Q: What does r2SCAN give for LiAlGe (F-43m) (remark: signs depend on the cell's orientation)?
A: The piezoelectric matrix element d14 (strain-charge form) is 8.2 pC/N.

Q: What does r²SCAN+U and HSE06 give for Fe-1212 (Sr₂YCu₂FeO₇) (Ima2) (remark: signs depend on the cell's orientation)?
A: The piezoelectric matrix element d15 (strain-charge form) is 3.2 pC/N, the piezoelectric matrix element d24 (strain-charge form) is 0.1 pC/N, the piezoelectric matrix element d31 (strain-charge form) is 2.4 pC/N, the piezoelectric matrix element d32 (strain-charge form) is -0.2 pC/N and the piezoelectric matrix element d33 (strain-charge form) is -2.9 pC/N.

Q: What does r²SCAN+U give for CoAsO4 (I41md) (remark: signs depend on the cell's orientation)?
A: The piezoelectric matrix element d15 (strain-charge form) is -2.2 pC/N, the piezoelectric matrix element d31 (strain-charge form) is 0.1 pC/N and the piezoelectric matrix element d33 (strain-charge form) is -0.1 pC/N.

Q: What does r²SCAN+U and HSE06 give for monoclinic O7 Si2 V1 Zr1 (C2) (remark: signs depend on the cell's orientation)?
A: The piezoelectric matrix element d34 (strain-charge form) is 2.2 pC/N and the piezoelectric matrix element d36 (strain-charge form) is -1.1 pC/N.